DFT results

r2SCAN gives Mn$_{6}$AlSi (P4/mmm, no. 123) a net moment of 0.02 μB/atom.
HSE06 gives Sc$_{3}$Ga$_{2}$Al$_{3}$P$_{8}$ (Cmm2, no. 35) (biaxially strained by -0.8% in the (001) plane) a theoretical smallest direct gap of 1.659 eV.
r2SCAN+U shifted to the HSE06 gap predicts that MgMn2Ge4O12 (C2) has a refractive index at long wavelengths of 1.85, an electronic permittivity of 3.41, a refractive index at 589 nm of 1.89, a birefringence at long wavelengths of 0.139, a birefringence at 589 nm of 0.163 and a Abbe number of 21.
r2SCAN predicts that IrCu$_{2}$Zn$_{6}$ (P$\bar{3}$m1, no. 164) has an interband ε2 (0.5 eV) of 32, an interband ε2 (0.75 eV) of 38, an interband ε2 (1 eV) of 24, an interband ε2 (1.25 eV) of 23, an interband ε2 (1.5 eV) of 29 and an interband ε2 (2 eV) of 21.
r2SCAN predicts that Bi$_{3}$SbGe$_{2}$O$_{10}$ (P1, no. 1) has a density of 7.479 g/cm³, a mean distance to the nearest neighbour of 1.935 Å, a lattice constant a of 5.364 Å, a lattice constant b of 5.504 Å, a lattice constant c of 8.354 Å and a mean distance from Bi to its 6 nearest neighbours of 2.387 Å.
r2SCAN predicts that CaCo2Ni2 (I4/mmm) has a theoretical band gap of 0.00 eV.
r2SCAN+rVV10, without spin-orbit coupling, averaged at 300 K, over all directions gives Cu$_{9}$In$_{11}$Se$_{20}$ (I$\bar{4}$, no. 82) a mean hole mass of 2.22 mₑ.
OFR2 gives Nb$_{2}$V$_{3}$Mo (R$\bar{3}$m, no. 166) (lattice fixed to that of Nb$_{2}$Cr$_{3}$Mo) a density of states within about 0.2 eV of the Fermi level of 0.713 states/eV per atom.
r2SCAN gives CuAgAl (I4mm, no. 107) an interband ε2 (3 eV) of 13 and an interband ε2 (5 eV) of 4.4.
r2SCAN gives vacancy-assisted diffusion of substitutional tin on nickel sites in fcc nickel (Fm$\bar{3}$m, no. 225) a migration barrier (in all three dimensions) of 1.39 eV, a top of the highest hop in which the guest moves of 0.70 eV, an activation energy of diffusion of 2.49 eV, a vacancy formation energy of 1.52 eV and a solute-vacancy binding energy (positive if they attract) of 0.42 eV. When Ni (Fm-3m) is measured, the activation energy of diffusion is 65.5 kcal/mol (polycrystal, for Sn, tracer).
r2SCAN+rVV10 with HSE06 band edges gives a V$_{Sb}$ center in CdGaSbSe (R3m, no. 160) (in the growth regime where the defect forms most readily) (remark: further charges may be stable) a formation energy with Fermi level at valence band top (charge +3) of 2.45 eV, a formation energy with Fermi level at valence band top (charge +2) of 2.70 eV, a formation energy with Fermi level at valence band top (charge +1) of 2.44 eV, a formation energy with Fermi level at valence band top (charge -1) of 3.06 eV, a formation energy with Fermi level at valence band top (charge -2) of 3.92 eV and a formation energy with Fermi level at valence band top (charge -3) of 4.54 eV.
PBEsol+DMFT predicts that Pd$_{2}$In$_{2}$Sn (P$\bar{3}$m1, no. 164) has a largest lasting moment of a d shell in the paramagnet of 0.017 μB, a largest instantaneous moment of a d shell of 0.678 μB and a mass enhancement of the quasiparticles of 1.008.
r2SCAN gives YPdSn$_{3}$ (I4mm, no. 107) a states at the Fermi level of 0.27 per eV per atom.
r2SCAN predicts that FeIr$_{2}$Pt (C2/m, no. 12) has a sizes of spin moments (with spin-orbit coupling, Fe) of 3.23 μB.
r2SCAN+rVV10 gives thallium cadmium triiodide (Pnma, no. 62) a volume of 36.0 Å³/atom.
r2SCAN predicts that Sr$_{3}$Zn$_{4}$Ga$_{4}$ (Immm, no. 71) has a colour CIELAB (L*) of 78, a colour CIELAB (a*) of 4, a colour CIELAB (b*) of 10 and a colour CIELAB (C*) of 10.
G₀W₀@r2SCAN (with r2SCAN's spin-orbit coupling added) predicts that ZnIn$_{2}$SnO$_{6}$ (Ibca, no. 73) has a theoretical least direct gap by G0W0 with spin-orbit coupling of 2.98 eV and a theoretical excess of the least direct gap over the band gap by G0W0 with spin-orbit coupling of 0.00 eV.
r2SCAN+rVV10 gives Rb$_{4}$U$_{3}$SnS$_{12}$ (Im$\bar{3}$m, no. 229) a volume of 27.4 Å³/atom.
r2SCAN+U gives MnIn(BO$_{3}$)$_{2}$ (P$\bar{1}$, no. 2) a net moment of 0.00 μB/atom.
r2SCAN predicts that aluminium phosphate (C2, no. 5) has a distance to the next valence band of 0.00 eV.
r2SCAN gives ScHf$_{2}$NbN$_{4}$ (P2/m, no. 10) a plasma frequency of 6.11 eV, a rms Fermi velocity of 7.07 ×10⁵ m/s, a resistivity times mean free path of 9.85 ×10⁻¹⁶ Ω m², a lowest plasma frequency of 4.89 eV, a highest plasma frequency of 7.25 eV and a resistivity times mean free path along best axis of 7.58 ×10⁻¹⁶ Ω m².
r2SCAN+rVV10 predicts that C$_{16}$H$_{32}$O$_{4}$ (P$\bar{1}$, no. 2) has an energy above hull of 138 meV/atom, a cohesive energy of 4.29 eV/atom and a density of 1.19 g/cm³.
HSE06 predicts that Sr$_{2}$Ge$_{3}$O$_{8}$ (P2$_{1}$/c, no. 14) has a theoretical least direct gap of 4.86 eV and a theoretical band gap with spin-orbit coupling of 4.86 eV.
r2SCAN predicts that VW$_{2}$ (Fmmm, no. 69) has a states at the Fermi level per eV per atom of its element (V 3d) of 0.74 and a states at the Fermi level per eV per atom of its element (W 5d) of 0.29.
r2SCAN predicts that Ca$_{2}$Rh$_{4}$PtSb$_{3}$ (P$\bar{4}$m2, no. 115) has an interband ε2 (0.5 eV) of 53, an interband ε2 (0.75 eV) of 39, an interband ε2 (1 eV) of 25, an interband ε2 (1.25 eV) of 26, an interband ε2 (1.5 eV) of 25 and an interband ε2 (2 eV) of 14.
r2SCAN predicts that Ho$_{3}$Au$_{3}$Sb$_{4}$ (I$\bar{4}$3d, no. 220) has an electrons per atom (filled shells, Ho 5d) of 2.1, a band centre from the valence band top (filled shells, Ho 5d) of -2.66 eV, an electrons per atom (filled shells, Au 5d) of 9.6, a band centre from the valence band top (filled shells, Au 5d) of -5.29 eV, an electrons per atom (filled shells, Sb 5s) of 1.6 and a band centre from the valence band top (filled shells, Sb 5s) of -9.25 eV.
r2SCAN predicts that Al and Pd on each other's sites in Hf6Pd7Al16 (Fm-3m) (charge: 0) has an energy to exchange two nearby atoms of 1.13 eV.
HSE06 gives Cu4(NH3)(CN2)2 (P63mc) a theoretical least direct gap of 3.14 eV and a theoretical band gap with spin-orbit coupling of 3.06 eV.
r2SCAN with HSE06 band edges gives the SiGe(110)/HfN interface (remark: this method failed its lab check) an electron barrier of 0.83 eV and a hole barrier of 0.21 eV.
HSE06 gives C$_{15}$H$_{13}$ClN$_{2}$O$_{3}$ (P$\bar{1}$, no. 2) a theoretical band gap of 2.78 eV.
r2SCAN with HSE06 band edges predicts that a V$_{O}$ center in lanthanum selenite (Pnma, no. 62) (8d site (0.07, 0.04, 0.85)) (remark: further charges may be stable) has a transition level above valence band (+2/+1) of 1.39 eV, a transition level below conduction band (+2/+1) of 3.67 eV, a transition level above valence band (+1/0) of 2.19 eV and a transition level below conduction band (+1/0) of 2.86 eV.
rVV10 gives a sheet of Hf3SnS8 (P2/m) (1 layer) a surface ionization energy of 6.66 eV.